DFT results

Cu2 Hg1 S1 Si1 Te3 in Cm, #8 by r²SCAN+rVV10 -> principal EFG component Vzz at the S site 9.29 ×10²¹ V/m², asymmetry parameter of the electric field gradient at S 0.04, absolute value of eQV_zz/h at the sulfur nucleus 15.6 MHz, highest zero-field quadrupole resonance frequency of the S nuclei 7.80 MHz
La1 Ru3 Ta2 in P4/mmm, #123 by r2SCAN meta-GGA -> principal EFG component Vzz at the La site -26.6 ×10²¹ V/m², asymmetry parameter of the electric field gradient at La 0.00, absolute value of eQV_zz/h at the lanthanum nucleus 132 MHz, highest zero-field quadrupole resonance frequency of the La nuclei 28.3 MHz, principal EFG component Vzz at the Ta site 7.36 ×10²¹ V/m², asymmetry parameter of the electric field gradient at Ta 0.00
Ga3 Ni1 Ru2 in P4/mmm, #123 by r2SCAN meta-GGA -> principal EFG component Vzz at the Ni site -4.24 ×10²¹ V/m², asymmetry parameter of the electric field gradient at Ni 0.00, absolute value of eQV_zz/h at the nickel nucleus 16.6 MHz, highest zero-field quadrupole resonance frequency of the Ni nuclei 8.30 MHz, principal EFG component Vzz at the Ru site 0.67 ×10²¹ V/m², asymmetry parameter of the electric field gradient at Ru 0.00
KNa2In3I6 in C2/m by r²SCAN+rVV10 -> principal EFG component Vzz at the K site 0.80 ×10²¹ V/m², asymmetry parameter of the electric field gradient at K 0.50, absolute value of eQV_zz/h at the potassium nucleus 1.16 MHz, highest zero-field quadrupole resonance frequency of the K nuclei 0.603 MHz, principal EFG component Vzz at the Na site -0.26 ×10²¹ V/m², asymmetry parameter of the electric field gradient at Na 0.28
Ir1 Mg2 Ni1 in P4/mmm, #123 by r2SCAN meta-GGA -> principal EFG component Vzz at the Mg site 1.41 ×10²¹ V/m², asymmetry parameter of the electric field gradient at Mg 0.65, absolute value of eQV_zz/h at the magnesium nucleus 6.77 MHz, highest zero-field quadrupole resonance frequency of the Mg nuclei 1.90 MHz, principal EFG component Vzz at the Ni site 1.61 ×10²¹ V/m², asymmetry parameter of the electric field gradient at Ni 0.02
Al16 Co3 Sc4 in P4/mmm, #123 by r2SCAN meta-GGA -> principal EFG component Vzz at the Sc site 1.09 ×10²¹ V/m², asymmetry parameter of the electric field gradient at Sc 0.71, absolute value of eQV_zz/h at the scandium nucleus 5.80 MHz, highest zero-field quadrupole resonance frequency of the Sc nuclei 1.18 MHz
Ca2 Cu1 Ge4 Ni3 in P4̄m2, #115 by r2SCAN meta-GGA -> principal EFG component Vzz at the Ca site 0.91 ×10²¹ V/m², asymmetry parameter of the electric field gradient at Ca 0.31, absolute value of eQV_zz/h at the calcium nucleus 0.899 MHz, highest zero-field quadrupole resonance frequency of the Ca nuclei 0.191 MHz, principal EFG component Vzz at the Cu site 1.63 ×10²¹ V/m², asymmetry parameter of the electric field gradient at Cu 0.00
CaLaMgTaO6 in Pc by r2SCAN meta-GGA -> principal EFG component Vzz at the Ta site 3.64 ×10²¹ V/m², asymmetry parameter of the electric field gradient at Ta 0.96, absolute value of eQV_zz/h at the tantalum nucleus 279 MHz, highest zero-field quadrupole resonance frequency of the Ta nuclei 53.9 MHz
Pt2 Ra1 S4 in P2₁/m, #11 by r2SCAN meta-GGA -> principal EFG component Vzz at the Ra site -6.68 ×10²¹ V/m², asymmetry parameter of the electric field gradient at Ra 0.04
C14H8Ag2N8 in P-1 by r²SCAN+rVV10 -> principal EFG component Vzz at the Ag site -19.1 ×10²¹ V/m², asymmetry parameter of the electric field gradient at Ag 0.36
O12 P3 Ti1 W1 Zn1 in R3c, #161 by r²SCAN+U -> principal EFG component Vzz at the Zn site -1.96 ×10²¹ V/m², asymmetry parameter of the electric field gradient at Zn 0.00, absolute value of eQV_zz/h at the zinc nucleus 5.77 MHz, highest zero-field quadrupole resonance frequency of the Zn nuclei 1.73 MHz, principal EFG component Vzz at the Ti site 0.36 ×10²¹ V/m², asymmetry parameter of the electric field gradient at Ti 0.00
beta-tin(II) sulfide in Cmcm, #63 by r²SCAN+rVV10 -> principal EFG component Vzz at the Sn site -16.8 ×10²¹ V/m², asymmetry parameter of the electric field gradient at Sn 0.08, principal EFG component Vzz at the S site 0.063 ×10²¹ V/m², asymmetry parameter of the electric field gradient at S 0.90, absolute value of eQV_zz/h at the sulfur nucleus 0.105 MHz, highest zero-field quadrupole resonance frequency of the S nuclei 0.059 MHz
B2 Ca1 Fe2 O7 in R32, #155 by r²SCAN+U -> principal EFG component Vzz at the B site 2.64 ×10²¹ V/m², asymmetry parameter of the electric field gradient at B 0.00, absolute value of eQV_zz/h at the boron nucleus 2.60 MHz, highest zero-field quadrupole resonance frequency of the B nuclei 1.30 MHz
Au4 Ca1 Ga2 in I4/mmm, #139 by r2SCAN meta-GGA -> principal EFG component Vzz at the Ca site 0.78 ×10²¹ V/m², asymmetry parameter of the electric field gradient at Ca 0.00, absolute value of eQV_zz/h at the calcium nucleus 0.772 MHz, highest zero-field quadrupole resonance frequency of the Ca nuclei 0.165 MHz, principal EFG component Vzz at the Ga site -0.76 ×10²¹ V/m²
Co1 Ga2 Na2 O6 in C2/m, #12 by r²SCAN+U -> principal EFG component Vzz at the Na site -1.36 ×10²¹ V/m², asymmetry parameter of the electric field gradient at Na 0.12, absolute value of eQV_zz/h at the sodium nucleus 3.42 MHz, highest zero-field quadrupole resonance frequency of the Na nuclei 1.72 MHz, principal EFG component Vzz at the Co site 14.5 ×10²¹ V/m², asymmetry parameter of the electric field gradient at Co 0.14
As4 Mg3 Rb2 Si1 in C222, #21 by r²SCAN+rVV10 -> principal EFG component Vzz at the As site 17.6 ×10²¹ V/m², asymmetry parameter of the electric field gradient at As 0.39, absolute value of eQV_zz/h at the arsenic nucleus 132 MHz, highest zero-field quadrupole resonance frequency of the As nuclei 67.6 MHz
Bi2 Ca1 O4 in Pnma, #62 by r2SCAN meta-GGA -> principal EFG component Vzz at the Ca site -2.78 ×10²¹ V/m², asymmetry parameter of the electric field gradient at Ca 0.95, absolute value of eQV_zz/h at the calcium nucleus 2.74 MHz, highest zero-field quadrupole resonance frequency of the Ca nuclei 0.531 MHz
Mg16GaAl12 in I-43m by r2SCAN meta-GGA -> principal EFG component Vzz at the Ga site 0.00 ×10²¹ V/m², principal EFG component Vzz at the Al site 0.17 ×10²¹ V/m², asymmetry parameter of the electric field gradient at Al 0.62, absolute value of eQV_zz/h at the aluminum nucleus 0.586 MHz, highest zero-field quadrupole resonance frequency of the Al nuclei 0.165 MHz
Ba1 Ga1 Sn1 Zn2 in I4mm, #107 by r2SCAN meta-GGA -> principal EFG component Vzz at the Sn site 4.76 ×10²¹ V/m², asymmetry parameter of the electric field gradient at Sn 0.00
B2 Ni7 Sc3 in R3̄m, #166 by r2SCAN meta-GGA -> principal EFG component Vzz at the B site -0.48 ×10²¹ V/m², asymmetry parameter of the electric field gradient at B 0.00, absolute value of eQV_zz/h at the boron nucleus 0.473 MHz, highest zero-field quadrupole resonance frequency of the B nuclei 0.237 MHz
Au1 Na1 Np1 Se3 in Cmcm, #63 by r²SCAN+rVV10 -> principal EFG component Vzz at the Na site 0.21 ×10²¹ V/m², asymmetry parameter of the electric field gradient at Na 0.86, absolute value of eQV_zz/h at the sodium nucleus 0.531 MHz, highest zero-field quadrupole resonance frequency of the Na nuclei 0.297 MHz
HfZr4N in C2/c by r2SCAN meta-GGA -> principal EFG component Vzz at the Hf site 9.98 ×10²¹ V/m², asymmetry parameter of the electric field gradient at Hf 0.06, absolute value of eQV_zz/h at the hafnium nucleus 813 MHz, highest zero-field quadrupole resonance frequency of the Hf nuclei 174 MHz, principal EFG component Vzz at the N site -0.37 ×10²¹ V/m², asymmetry parameter of the electric field gradient at N 0.57
Au2 Ga2 Y1 Zn2 in R3̄m, #166 by r2SCAN meta-GGA -> principal EFG component Vzz at the Y site -0.44 ×10²¹ V/m², asymmetry parameter of the electric field gradient at Y 0.00, principal EFG component Vzz at the Zn site 0.23 ×10²¹ V/m², asymmetry parameter of the electric field gradient at Zn 0.00, absolute value of eQV_zz/h at the zinc nucleus 0.677 MHz, highest zero-field quadrupole resonance frequency of the Zn nuclei 0.203 MHz
C₁₂H₁₁ClN₄O₂Pd in C2/m, #12 by r²SCAN+rVV10 -> principal EFG component Vzz at the O site 20.9 ×10²¹ V/m², asymmetry parameter of the electric field gradient at O 0.08, absolute value of eQV_zz/h at the oxygen nucleus 12.9 MHz, highest zero-field quadrupole resonance frequency of the O nuclei 3.87 MHz, principal EFG component Vzz at the Cl site 1.63 ×10²¹ V/m², asymmetry parameter of the electric field gradient at Cl 0.17
Br6 Cl2 Ga2 Mn1 in C2/m, #12 by r²SCAN+U+rVV10 -> principal EFG component Vzz at the Mn site 0.81 ×10²¹ V/m², asymmetry parameter of the electric field gradient at Mn 0.78, absolute value of eQV_zz/h at the manganese nucleus 6.45 MHz, highest zero-field quadrupole resonance frequency of the Mn nuclei 1.77 MHz, principal EFG component Vzz at the Ga site -4.35 ×10²¹ V/m², asymmetry parameter of the electric field gradient at Ga 0.18
Si2 V2 Y1 in I4/mmm, #139 by r2SCAN meta-GGA -> principal EFG component Vzz at the Y site -4.80 ×10²¹ V/m², asymmetry parameter of the electric field gradient at Y 0.00, principal EFG component Vzz at the V site 0.81 ×10²¹ V/m², asymmetry parameter of the electric field gradient at V 0.00, absolute value of eQV_zz/h at the vanadium nucleus 1.02 MHz, highest zero-field quadrupole resonance frequency of the V nuclei 0.219 MHz
C₁₆H₁₈CdN₁₂O₂S₂ in P1̄, #2 by r²SCAN+rVV10 -> principal EFG component Vzz at the Cd site -7.49 ×10²¹ V/m², asymmetry parameter of the electric field gradient at Cd 0.95, principal EFG component Vzz at the O site -14.8 ×10²¹ V/m², asymmetry parameter of the electric field gradient at O 0.72, absolute value of eQV_zz/h at the oxygen nucleus 9.18 MHz, highest zero-field quadrupole resonance frequency of the O nuclei 2.54 MHz
ordered CaPt₂In₀.₅Al₁.₅ in P4̄m2, #115 by r2SCAN meta-GGA -> principal EFG component Vzz at the Ca site 1.21 ×10²¹ V/m², asymmetry parameter of the electric field gradient at Ca 0.15, absolute value of eQV_zz/h at the calcium nucleus 1.19 MHz, highest zero-field quadrupole resonance frequency of the Ca nuclei 0.255 MHz, principal EFG component Vzz at the In site 0.39 ×10²¹ V/m², asymmetry parameter of the electric field gradient at In 0.00
Co1 Ir1 Ru1 in Imm2, #44 by r2SCAN meta-GGA -> principal EFG component Vzz at the Co site 0.87 ×10²¹ V/m², absolute value of eQV_zz/h at the cobalt nucleus 8.79 MHz, highest zero-field quadrupole resonance frequency of the Co nuclei 1.88 MHz, principal EFG component Vzz at the Ru site -1.29 ×10²¹ V/m²
Cu1 N1 Ti2 in Cmcm, #63 by r2SCAN meta-GGA -> principal EFG component Vzz at the Cu site 3.68 ×10²¹ V/m², asymmetry parameter of the electric field gradient at Cu 0.29, absolute value of eQV_zz/h at the copper nucleus 19.6 MHz, highest zero-field quadrupole resonance frequency of the Cu nuclei 9.93 MHz, principal EFG component Vzz at the N site 0.07 ×10²¹ V/m², asymmetry parameter of the electric field gradient at N 0.16
Cu1 In2 Pd4 Y1 in R3̄m, #166 by r2SCAN meta-GGA -> principal EFG component Vzz at the In site 7.43 ×10²¹ V/m², asymmetry parameter of the electric field gradient at In 0.00, absolute value of eQV_zz/h at the indium nucleus 139 MHz, highest zero-field quadrupole resonance frequency of the In nuclei 23.1 MHz
H1 K1 O4 Ra1 Si1 in P2₁, #4 by r2SCAN meta-GGA -> principal EFG component Vzz at the H site 2.69 ×10²¹ V/m², asymmetry parameter of the electric field gradient at H 0.08, absolute value of eQV_zz/h at the hydrogen nucleus 0.186 MHz, highest zero-field quadrupole resonance frequency of the H nuclei 0.143 MHz, principal EFG component Vzz at the Si site 3.86 ×10²¹ V/m², asymmetry parameter of the electric field gradient at Si 0.37